Calculated properties

Compound & Symmetry & Theory & γ_el [mJ/(mol K²)] \\
\hline
B2 CoGa & - & PBEsol+DMFT & 3.726 \\
Pd3Tl2S2 & R-3m & PBEsol+DMFT & 7.637 \\